Simulation summary

Ni2Sb2Se5 [Cm] by r2SCAN+rVV10 -> magnetic moment 0.00 μB per formula unit
Fe2O3 [R-3c] by DFT (r2SCAN) (remark: other calculations of this phase find no net moment) -> magnetic moment 6.64 μB per formula unit